Simulation summary

When a tin-for-indium substitution (Sn_In) in CuAuIn₂S₄ [Fmm2] (in the growth regime where the defect forms most readily) is calculated with r2SCAN with HSE06 band edges, the formation energy with Fermi level in mid gap is 0.40 eV.
When an aluminum-for-carbon substitution (Al_C) in beryllium carbide (Be₂C) [Fm3̄m] (in the growth regime where the defect forms most readily) is calculated with r2SCAN with HSE06 band edges (remark: further charges may be stable), the formation energy with Fermi level in mid gap is 8.84 eV.
When barium on the antimony site (Ba_Sb) in BaSb₂Se₄ [P2₁/c] (4e site, x = 0.4, y = 0.03, z = 0.59, in the growth limit that most favours the defect) is calculated with r2SCAN+rVV10 with HSE06 band edges (remark: further charges may be stable), the formation energy with Fermi level in mid gap is -0.03 eV.
We ran r2SCAN with HSE06 band edges on an iron-for-gallium substitution (Fe_Ga) in InGaN₂ [Pmc2₁] (in equilibrium with the competing phases the host would decompose into) and found that its formation energy with Fermi level in mid gap is 0.39 eV.